First-principles data

Ba2MgCu3As4 in P-4m2 / r2SCAN / volume of the conventional unit cell: 209.6 Å³ / number of atoms in the cell: 10
Al2BeN4Si in Pc, #7 / HSE06 / unit cell volume: 148.8 Å³ / number of atoms in the cell: 16
O6SnSr2Zr in I4/m, #87 / rigid-ion Morse (force field) / conventional cell volume: 275.0 Å³ / number of formula units Z: 2 / volume per atom: 13.75 Å³
I6Pb2Zn in P3m1, #156 / SevenNet-l3i5+D3(BJ) (machine-learned potential) / conventional cell volume (9 atoms): 337.2 Å³
LaAu6Si2 in P4/mmm / r2SCAN / unit cell volume (9 atoms): 168.9 Å³ / volume per atom: 18.77 Å³
Ag3Ni in Pm-3m, #221 / SevenNet-0 (machine-learned potential) / cell volume V (4 atoms): 64.81 Å³
Pd6ScSn2 in P-62m, #189 / SevenNet-0 (machine-learned potential) / conventional cell volume: 154.2 Å³ / number of formula units Z: 1
BaNa2P2 in I4/mmm, #139 / LDA / volume of the unit cell: 234.5 Å³ / number of formula units Z: 2 / volume per atom: 23.45 Å³
SiC in Cmmm / HSE06+D3(BJ) / conventional cell volume (8 atoms): 112.9 Å³
HfZr3O8 in Pmmm / r²SCAN+D3(BJ) / volume of the conventional unit cell: 152.5 Å³ / number of formula units Z: 1 / volume per atom: 12.71 Å³
Fe5Mn3 in Im-3m, #229 / PBEsol / cell volume V: 171.3 Å³ / number of formula units Z: 2 / volume per atom: 10.71 Å³
BaSrMg2Si2 in P4mm / LDA / unit-cell volume: 154.3 Å³ / number of formula units Z: 1
HfO8TiV2 in Immm, #71 / PBE / volume of the conventional unit cell (24 atoms): 261.2 Å³
chalcopyrite AISe / r²SCAN+rVV10 / cell volume: 441.6 Å³ / number of formula units Z: 4 / volume per atom: 27.60 Å³
K2C6ON8 in Fddd / r2SCAN / cell volume V: 3340 Å³ / number of atoms in the cell: 272 / volume per atom: 12.28 Å³
layered hexagonal MgMoN2 / r2SCAN / conventional cell volume: 77.20 Å³ / number of atoms in the cell: 8 / volume per atom: 9.649 Å³